Simulation summary

- GeSbF$_{5}$ (P1): r2SCAN+rVV10 and r2SCAN (remark: signs depend on the cell's orientation) piezoelectric strain coefficient (d21) -24.7 pC/N, piezoelectric strain coefficient (d22) -6.8 pC/N, piezoelectric strain coefficient (d23) 12.6 pC/N, piezoelectric strain coefficient (d24) -69.6 pC/N, piezoelectric strain coefficient (d25) -8.5 pC/N, piezoelectric strain coefficient (d26) 29.9 pC/N
- CuNiV$_{4}$O$_{12}$ (C2): r2SCAN+U and HSE06 (remark: signs depend on the cell's orientation) piezoelectric strain coefficient (d14) -1.2 pC/N, piezoelectric strain coefficient (d16) -0.2 pC/N, piezoelectric strain coefficient (d21) -0.8 pC/N, piezoelectric strain coefficient (d22) 1.1 pC/N, piezoelectric strain coefficient (d23) 0.4 pC/N, piezoelectric strain coefficient (d25) -0.6 pC/N
- half-Heusler LuNiSb (F-43m): r²SCAN (remark: signs depend on the cell's orientation) piezoelectric strain coefficient (d14) 5.2 pC/N
- Ba5Ga4Se10 (Fmm2): r2SCAN+rVV10 and r2SCAN (remark: signs depend on the cell's orientation) piezoelectric strain coefficient (d15) -3.1 pC/N, piezoelectric strain coefficient (d24) 8.6 pC/N, piezoelectric strain coefficient (d31) -2.9 pC/N, piezoelectric strain coefficient (d32) -1.3 pC/N, piezoelectric strain coefficient (d33) 13.2 pC/N